* In4AsSe3 (I4/mmm): r2SCAN+rVV10 interband contribution to ε_2 at 3 eV 18, interband contribution to ε_2 at 5 eV 8.3
* triclinic WCuO4 (P-1), at 300 K: r2SCAN meta-GGA v_median of heat carriers along the axis of largest κ 2.4 km s⁻¹, median lifetime of phonons carrying heat along the best-conducting direction 14 ps